compound & symmetry & functional & thin-film piezo coefficient e31f (max.) [C/m²] & maximum harvesting FOM (e$_{31}$,f)²/(ε_0ε_r) [GPa] \\
\hline
monoclinic K$_{3}$La(AsO$_{4}$)$_{2}$ & P2$_{1}$ & r2SCAN meta-GGA & 0.28 & 0.7 \\
monoclinic SbP$_{3}$O$_{9}$ & Cc & r2SCAN meta-GGA & 0.59 & 3.5 \\